YCuGa (Pnma, #62) | r2SCAN | volume of the unit cell: 225.6 Å³ | number of formula units Z: 4
Mo3N2 (R-3c) | r2SCAN | unit-cell volume (hexagonal axes, 30 atoms): 339.9 Å³